Calculated properties

## ZrAuCu2 in Pmm2
PET-MAD-S 1.6 (machine-learned potential) results
remark: doubtful: it relaxed to a cell whose proportions differ from the given one's by over 8%
conventional cell volume (Z = 1): 63.17 Å³